formula, symmetry, case, functional, remark, result
rhombohedral Cd1 S2 Se2 Zn3, #166, -, r2SCAN, -, density of states within about 0.2 eV of the Fermi level 0.143 states/eV per atom
hexagonal Re1 Si1 Zr1, #189, -, r2SCAN, -, density of states within about 0.2 eV of the Fermi level 0.266 states/eV per atom
tetragonal Ag1 Mg1 Sn2 Sr1, #119, -1.5% [001] uniaxial strain, HSE06, -, "density of states within about 0.2 eV of the Fermi level 0.195 states/eV per atom; energy relative to the unstrained cell 1.679 meV/atom; uniaxial stress, positive in tension -1.307 GPa"
Ra2LuMoO6, Fm-3m, "(110) surface, 5.9 Å film", PBEsol, -, density of states within about 0.2 eV of the Fermi level 0.542 states/eV per atom
orthorhombic Al3 Pt1 Rh1 Ru1, #38, (001) plane strained biaxially by +3%, PBEsol, -, "density of states within about 0.2 eV of the Fermi level 0.243 states/eV per atom; energy relative to the unstrained cell 25.46 meV/atom; mean in-plane stress, positive in tension 9.483 GPa"
NbGeAs, P4/nmm, "(100) surface, 8.9 Å film", r2SCAN, -, density of states within about 0.2 eV of the Fermi level 0.463 states/eV per atom
hexagonal gallium monoarsenide (GaAs), #194, -, LDA, -, density of states within about 0.2 eV of the Fermi level 0.416 states/eV per atom
orthorhombic Ag3 Mo2 Ru3, #38, -, r²SCAN+SOC, -, density of states within about 0.2 eV of the Fermi level 0.644 states/eV per atom
Mg3Cu2In, P4/mmm, "+1.5% biaxial strain in the (001) plane, other dimensions held", SCAN, -, density of states within about 0.2 eV of the Fermi level 0.290 states/eV per atom
Sc3Te2Se, P-3m1, -4.5% uniaxial strain along [0001], vdW-DF3-opt2, -, "density of states within about 0.2 eV of the Fermi level 0.698 states/eV per atom; energy relative to the unstrained cell 8.181 meV/atom; uniaxial stress, positive in tension -2.530 GPa"
rhombohedral C1 Si8 Sn1, #160, at 3 GPa, LDA, doubtful, density of states within about 0.2 eV of the Fermi level 0.140 states/eV per atom
tetragonal Ag4 Al3 Ca2 Mg1, #115, -, HSE06, -, density of states within about 0.2 eV of the Fermi level 0.380 states/eV per atom
AuCd-type MoIr, -, "under biaxial strain of +2% in the (001) plane, other dimensions fixed", PBEsol, -, "density of states within about 0.2 eV of the Fermi level 0.692 states/eV per atom; mean Fermi velocity 5.576 10⁵ m/s; energy relative to the unstrained cell 28.80 meV/atom; mean in-plane stress, positive in tension 14.93 GPa"
tetragonal Cu4 Sc3, #139, -, LDA, -, density of states within about 0.2 eV of the Fermi level 0.960 states/eV per atom; largest spin moment on one atom 0.000 μB
trigonal Co1 Fe1 In1, #156, -, r2SCAN, -, density of states within about 0.2 eV of the Fermi level 0.771 states/eV per atom; spin polarisation near the Fermi level -55.12 %; largest spin moment on one atom 2.918 μB
orthorhombic Ba3 Ga2 Ge2, #71, "under biaxial strain of +2.4% in the (001) plane, other dimensions fixed", r2SCAN, -, "density of states within about 0.2 eV of the Fermi level 0.315 states/eV per atom; mean in-plane stress, positive in tension 2.031 GPa"
hexagonal ordered Mg₀.₅Zn₁.₅Pd, #191, -, OFR2, -, density of states within about 0.2 eV of the Fermi level 0.317 states/eV per atom
Ti2N2Se, P-3m1, on the lattice of Ti2N2S, HSE06, -, density of states within about 0.2 eV of the Fermi level 0.025 states/eV per atom; shear modulus (Hill average) 104.6 GPa; Young's modulus (Hill average) 271.2 GPa; elastic constant C11 339.6 GPa; elastic constant C12 178.6 GPa; elastic constant C13 148.3 GPa
PdNi3Si4, Amm2, -, PBEsol, -, density of states within about 0.2 eV of the Fermi level 0.275 states/eV per atom
rhombohedral Sn3 Te5 Zn2, #166, at 4 GPa, LDA, -, density of states within about 0.2 eV of the Fermi level 0.178 states/eV per atom
orthorhombic Ag1 Cu4 Pt3, #25, -1% [010] uniaxial strain, optB88-vdW, -, density of states within about 0.2 eV of the Fermi level 0.471 states/eV per atom
CoSe, -, "sheet, two layers, parallel, Se over a hollow", r2SCAN, -, density of states within about 0.2 eV of the Fermi level 0.852 states/eV per atom
2H-NbS2, P63/mmc, "+3% uniaxial strain along [11-20], other dimensions held", GFN1-xTB (tight binding), doubtful: it relaxed to a cell whose proportions differ from the given one's by over 8%, "density of states within about 0.2 eV of the Fermi level 1.042 states/eV per atom; energy relative to the unstrained cell -18.09 meV/atom; uniaxial stress, positive in tension -0.901 GPa"
tetragonal Fe1 Mo1 V1, #129, keeping the VCrFe lattice, LDA, -, density of states within about 0.2 eV of the Fermi level 0.796 states/eV per atom; spin polarisation near the Fermi level -12.14 %; largest spin moment on one atom 1.142 μB
Ta5W4Zn, P4/mmm, "(101) surface, 12.7 Å film", HSE06, -, density of states within about 0.2 eV of the Fermi level 0.489 states/eV per atom
monoclinic S2 Se2 V1 W1, #8, -, r²SCAN+rVV10, -, density of states within about 0.2 eV of the Fermi level 0.466 states/eV per atom
rocksalt cadmium(II) telluride, -, "under biaxial strain of +1.5% in the (110) plane, other dimensions fixed", LDA, -, density of states within about 0.2 eV of the Fermi level 0.528 states/eV per atom; mean Fermi velocity 5.490 10⁵ m/s
orthorhombic Ge1 N1 V3, #63, (001) plane strained biaxially by +2.4%, PBEsol, -, "density of states within about 0.2 eV of the Fermi level 0.786 states/eV per atom; energy relative to the unstrained cell 11.14 meV/atom; mean in-plane stress, positive in tension 6.295 GPa"
tetragonal Cr1 Ga1 Mn2, #123, -, PBEsol, doubtful, density of states within about 0.2 eV of the Fermi level 0.963 states/eV per atom; mean Fermi velocity 1.882 10⁵ m/s; spin polarisation near the Fermi level -63.76 %; shear modulus (Hill average) 97.55 GPa; Young's modulus (Hill average) 256.1 GPa; elastic constant C11 354.9 GPa
Pd2BiTe, P-6m2, "+2.4% uniaxial strain along [1-100], other dimensions held", MS-PBEl, -, density of states within about 0.2 eV of the Fermi level 0.526 states/eV per atom; mean Fermi velocity 5.864 10⁵ m/s
Sn2ZnN, P63/mmc, -, r²SCAN+SOC, doubtful, density of states within about 0.2 eV of the Fermi level 0.366 states/eV per atom
monoclinic Cr1 Pd4 Ti1, #12, -, r2SCAN, not the ground state, density of states within about 0.2 eV of the Fermi level 0.649 states/eV per atom; spin polarisation near the Fermi level 6.56 %; largest spin moment on one atom 3.398 μB